{"compound": "Li2MoO4", "space_group": "I-4", "method": "hybrid DFT (HSE06)", "cell volume V [Å³]": 189.4, "number of formula units Z": 2}
{"compound": "Ga2Al3Sb2P3", "space_group": "Cm", "method": "N12", "cell volume V [Å³]": 456.7, "number of formula units Z": 2}
{"compound": "Zr8Au", "space_group": "I4/mmm", "method": "r2SCAN+SOC", "cell volume V (18 atoms) [Å³]": 400.9, "volume per atom [Å³]": 22.27}
{"compound": "SiGe", "space_group": "P63/mmc", "method": "DFT-PBE", "cell volume V [Å³]": 73.49, "number of formula units Z": 2}
{"compound": "Ti6In2Se", "space_group": "Fm-3m", "method": "MACE-MPA-0+D3(BJ) (machine-learned potential)", "cell volume V (Z = 4) [Å³]": 644.9, "volume per atom [Å³]": 17.91}
{"compound": "WRu3", "space_group": "Pmmm", "method": "DFT (LDA)", "cell volume V (Z = 1) [Å³]": 55.13, "volume per atom [Å³]": 13.78}
{"compound": "Nb2WRu4Co", "space_group": "C2/m", "method": "DFT (r2SCAN)", "cell volume V (16 atoms) [Å³]": 231.7}
{"compound": "CsZn4P3", "space_group": "P4/mmm", "method": "DFT (r2SCAN)", "cell volume V (8 atoms) [Å³]": 171.4}
{"compound": "HfSn2Se6", "space_group": "R-3", "method": "HSE06+D3(BJ)", "cell volume V (hexagonal axes) [Å³]": 667.3, "number of formula units Z": 3}
{"compound": "HfZrTi2N2", "space_group": "Pm", "method": "TM", "cell volume V (6 atoms) [Å³]": 83.78, "volume per atom [Å³]": 13.96}
{"compound": "CaAl2SiO6", "space_group": "Cc", "method": "rigid-ion Morse (force field)", "cell volume V (40 atoms) [Å³]": 416.0}
{"compound": "InGaAsSb", "space_group": "R3m", "method": "PBEsol+D3(BJ)", "cell volume V (hexagonal axes) [Å³]": 329.4, "number of formula units Z": 3}
{"compound": "Hg2SO4", "space_group": "C2/c", "method": "r2SCAN+D4", "cell volume V [Å³]": 488.0, "number of atoms in the cell": 28, "volume per atom [Å³]": 17.43}
{"compound": "Y4SnBiS2", "space_group": "P2/m", "method": "r2SCAN+SOC", "cell volume V (8 atoms) [Å³]": 207.3, "volume per atom [Å³]": 25.91}
{"compound": "TiNb", "space_group": "Fd-3m", "method": "hybrid DFT (HSE06)", "cell volume V (Z = 8) [Å³]": 280.5}
{"compound": "Pb2PdO3", "space_group": "Immm", "method": "MACE-MPA-0 (machine-learned potential)", "cell volume V [Å³]": 193.8, "number of formula units Z": 2, "volume per atom [Å³]": 16.15}